DFT results

PBEsol+U predicts that MgMnW2O8 in P2 (spins up-up-down) has a largest spin moment on one atom of 4.584 μB and an energy relative to the parallel start of -5.571 meV per Mn atom. r2SCANh predicts that spinel Ni₂GeO₄ has a largest spin moment on one atom of 1.705 μB. When it is measured, the ordered moment is 2.2 μB (cubic, for Ni, 4.2 K). HSE06 gives the (100) facet of Cr1 Gd1 O3 in Pnma (11.0 Å thick) (remark: not the ground state) a largest spin moment on one atom of 6.943 μB. BEEF-vdW gives the (101) facet of Al5 Co4 Ir1 in P4/mmm (11.2 Å thick) a largest spin moment on one atom of 1.554 μB. MGGAC predicts that NiCrF6 in R-3 has a largest spin moment on one atom of 1.924 μB. HSEsol predicts that NiAlCl6 in C2/m (+4.5% biaxial strain in the (100) plane) has a largest spin moment on one atom of 1.017 μB. HSE06 predicts that Ac1 Cu1 O6 Te1 in P312 has a largest spin moment on one atom of 1.105 μB. LMBJ predicts that MnTe in Cmc21 (+2.4% uniaxial strain along [100]) has a largest spin moment on one atom of 4.072 μB. In the lab, unstrained MnTe (NiAs type, P63/mmc) shows an ordered moment of 5 μB (for Mn). r²SCAN predicts that Ba1 Ir1 O6 Pd1 in P312 (-2.4% (0001) biaxial strain, out-of-plane dimension fixed) has a largest spin moment on one atom of 1.214 μB, an energy relative to the unstrained cell of 15.39 meV/atom and a mean in-plane stress, positive in tension of -7.184 GPa. LDA predicts that Hf1 Ti1 Zn4 in F-43m (remark: doubtful: differences from other cells or methods may come from unequal k-meshes, smearings or other settings) has a largest spin moment on one atom of 0.718 μB. PBEsol+SOC predicts that a two-dimensional (2D) nanosheet of CoC₄N₂H₄Cl₂ in Cmmm (1-layer-thick film) has a largest spin moment on one atom of 2.487 μB. r²SCAN predicts that a F-on-O substitution (F_{O}) (4-fold site) in fergusonite GdTaO₄ in C2/c (x_F = 12.5%) has a largest spin moment on one atom of 6.895 μB. TASK gives C10H14FeN4O12 in P-1 (at 8 GPa) a largest spin moment on one atom of 3.900 μB. HSE06 gives the (001) facet of Co5 Pd2 in C2/m (15.1 Å thick) (remark: doubtful: the cells may be in different spin or electronic states, so their differences needn't come from the stated change) a largest spin moment on one atom of 2.306 μB. r²SCAN predicts that Li1 O6 Os1 Sc2 in P2₁/c (ε_biax = +1.5% in the (001) plane) has a largest spin moment on one atom of 2.116 μB, an energy relative to the unstrained cell of 3.534 meV/atom and a mean in-plane stress, positive in tension of 3.620 GPa. HSE06 predicts that Ca1 Fe1 Ge1 O6 Sr1 in I-4m2 has a largest spin moment on one atom of 3.669 μB.